{"formula": "In3PbO6", "sg": "R-3, no. 148", "xc": "r2SCAN", "ρ [g/cm3]": 7.69, "E_hull (compound itself excluded from the hull) [meV per atom]": 118, "E_coh per atom [eV per atom]": 4.25}
{"formula": "RbCrTe2", "sg": "C2/c", "xc": "r2SCAN", "ρ [g/cm3]": 4.253, "average distance from each atom to its closest neighbor [Å]": 2.919, "lattice parameter along the a axis [Å]": 7.942, "lattice parameter b [Å]": 12.83, "lattice parameter c [Å]": 6.644, "conventional unit cell angle β [°]": 115.0}
{"formula": "hcp Eu", "sg": "P63/mmc, no. 194", "xc": "r2SCAN", "ρ [g/cm3]": 5.91, "experiment": "Eu (cubic, Im-3m): density = 5.244 g/cm³"}
{"formula": "CoNiO2", "sg": "R-3m, no. 166", "xc": "r2SCAN", "ρ [g/cm3]": 6.73, "E_hull (compound itself excluded from the hull) [meV per atom]": 63, "E_coh per atom [eV per atom]": 4.89}
{"formula": "MoZnN2", "sg": "P63/mmc, no. 194", "xc": "r2SCAN", "ρ [g/cm3]": 8.03, "E_hull (compound itself excluded from the hull) [meV per atom]": 23, "E_coh per atom [eV per atom]": 4.57}
{"formula": "VSc3O6", "sg": "R-3, no. 148", "xc": "r²SCAN+rVV10", "ρ [g/cm3]": 4.11, "E_hull (compound itself excluded from the hull) [meV per atom]": 12, "E_coh per atom [eV per atom]": 7.07}
{"formula": "Bi2CaO4", "sg": "R-3m, no. 166", "xc": "r²SCAN+U", "ρ [g/cm3]": 6.61, "E_hull (compound itself excluded from the hull) [meV per atom]": 90}
{"formula": "Ge2Si2O7", "sg": "C2, no. 5", "xc": "r2SCAN", "ρ [g/cm3]": 4.41, "E_hull (compound itself excluded from the hull) [meV per atom]": 188, "E_coh per atom [eV per atom]": 5.57}
{"formula": "AlIn4N5", "sg": "Cc, no. 9", "xc": "r2SCAN", "ρ [g/cm3]": 6.42, "E_hull (compound itself excluded from the hull) [meV per atom]": 23, "E_coh per atom [eV per atom]": 4.10}
{"formula": "rutile GeO2", "sg": "P42/mnm", "xc": "r2SCAN", "ρ [g/cm3]": 6.224, "average distance from each atom to its closest neighbor [Å]": 1.877, "lattice parameter along the a axis [Å]": 4.410, "lattice parameter c [Å]": 2.870, "shortest Ge–X distance (X any atom) [Å]": 1.877, "experiment": "density = 6.279 g/cm³ (rutile structure, 298 K), a = 4.4, c = 2.87 Å (C4 (rutile) type)"}
{"formula": "Mo16N21", "sg": "P-62m", "xc": "r2SCAN", "ρ [g/cm3]": 8.10, "E_coh per atom [eV per atom]": 5.67, "total density of states (TDOS) at E_F [per eV per atom]": 0.17}
{"formula": "Co2Sc7Te2", "sg": "Imm2, no. 44", "xc": "r2SCAN", "ρ [g/cm3]": 4.87, "E_hull (compound itself excluded from the hull) [meV per atom]": 32, "E_coh per atom [eV per atom]": 4.42, "total density of states (TDOS) at E_F [per eV per atom]": 0.66}
{"formula": "La4Zn3O9", "sg": "Cc", "xc": "r²SCAN+U", "ρ [g/cm3]": 6.69}
{"formula": "HgPd8K3", "sg": "Cm, no. 8", "xc": "r2SCAN", "ρ [g/cm3]": 8.12, "E_coh per atom [eV per atom]": 3.05, "total density of states (TDOS) at E_F [per eV per atom]": 0.72}
{"formula": "amorphous (GeO2)0.831(WO3)0.144(Ga2O3)0.026", "xc": "r²SCAN+rVV10", "remark": "a learned potential made the glass", "mass density [g/cm3]": 4.156, "modulus of elasticity in tension [GPa]": 44.211, "average cation coordination": 4.269, "average bond distance [Å]": 1.779, "formation energy per atom (E_form) [eV per atom]": -1.796}
{"formula": "amorphous Si54Mg46 oxynitride with 38% N", "xc": "r²SCAN+rVV10", "remark": "a learned potential made the glass", "mass density [g/cm3]": 2.89}
{"formula": "amorphous Ga22Se78", "xc": "r²SCAN+rVV10", "remark": "a learned potential made the glass", "mass density [g/cm3]": 4.47}
{"formula": "Fe69Hf17B14 glass", "xc": "r2SCAN", "remark": "a learned potential made the glass", "mass density [g/cm3]": 9.36}
{"formula": "Au3Mg", "sg": "P63/mmc, no. 194", "xc": "r2SCAN", "ρ [g/cm3]": 14.76, "E_hull (compound itself excluded from the hull) [meV per atom]": 6, "E_coh per atom [eV per atom]": 3.40, "total density of states (TDOS) at E_F [per eV per atom]": 0.26}
{"formula": "CaCo2P2", "sg": "I4/mmm", "xc": "r2SCAN", "ρ [g/cm3]": 5.20, "E_hull (compound itself excluded from the hull) [meV per atom]": -43, "E_coh per atom [eV per atom]": 4.51, "total density of states (TDOS) at E_F [per eV per atom]": 0.43}
{"formula": "WTi7N8", "sg": "Fm-3m, no. 225", "xc": "r2SCAN", "ρ [g/cm3]": 6.86, "E_coh per atom [eV per atom]": 6.65, "total density of states (TDOS) at E_F [per eV per atom]": 0.41}
{"formula": "Rh2BaSb2", "sg": "P4/nmm, no. 129", "xc": "r2SCAN", "ρ [g/cm3]": 8.39}
{"formula": "Mg8Ni15PdO24", "sg": "Cmm2", "xc": "r²SCAN+U", "ρ [g/cm3]": 5.83, "E_hull (compound itself excluded from the hull) [meV per atom]": 32}
{"formula": "amorphous (HfO2)0.675(Ta2O5)0.205(BaO)0.12", "xc": "r²SCAN+rVV10", "remark": "a learned potential made the glass", "mass density [g/cm3]": 8.494, "modulus of elasticity in tension [GPa]": 118.527, "average cation coordination": 6.523, "average bond distance [Å]": 2.178, "formation energy per atom (E_form) [eV per atom]": -3.457}
{"formula": "AlCo2Pr2", "sg": "Immm, no. 71", "xc": "PBEsol", "ρ [g/cm3]": 7.30, "E_hull (compound itself excluded from the hull) [meV per atom]": 67, "total density of states (TDOS) at E_F [per eV per atom]": 0.82}
{"formula": "Ba2NiPdO5", "sg": "C2/m", "xc": "r²SCAN+U", "ρ [g/cm3]": 6.25, "E_hull (compound itself excluded from the hull) [meV per atom]": 42}
{"formula": "BeHfN2", "sg": "R-3m", "xc": "r2SCAN", "ρ [g/cm3]": 7.27, "E_hull (compound itself excluded from the hull) [meV per atom]": 143, "E_coh per atom [eV per atom]": 6.41}
{"formula": "amorphous (ZnO)0.389(MgO)0.292(SnO2)0.238(In2O3)0.081", "xc": "r²SCAN+rVV10", "remark": "a learned potential made the glass", "mass density [g/cm3]": 5.58}
{"formula": "amorphous (SiO2)0.889(Sc2O3)0.111", "xc": "a learned potential", "mass density [g/cm3]": 2.392, "number of atoms per unit volume [atoms/nm³]": 67.540, "mean coordination of the cations": 4.233}
{"formula": "ZrBa3O5", "sg": "C2/c, no. 15", "xc": "r2SCAN", "ρ [g/cm3]": 5.95, "E_hull (compound itself excluded from the hull) [meV per atom]": 7, "E_coh per atom [eV per atom]": 6.12}
{"formula": "Tl2CoMnO6", "sg": "P21/c", "xc": "r²SCAN+U", "ρ [g/cm3]": 9.22, "E_hull (compound itself excluded from the hull) [meV per atom]": 29}
{"formula": "AgCsSe", "sg": "Cmcm, no. 63", "xc": "r²SCAN+rVV10", "ρ [g/cm3]": 5.07, "E_hull (compound itself excluded from the hull) [meV per atom]": 5, "E_coh per atom [eV per atom]": 3.01}